Ga<sub>4</sub>Sb<sub>3</sub>As (space group P-43m, No. 215), at 300 K | r2SCAN+rVV10 | median phonon mean free path for heat conduction: 300 nm | κ-weighted median phonon speed: 2.3 km/s | median relaxation time τ of the heat carriers: 110 ps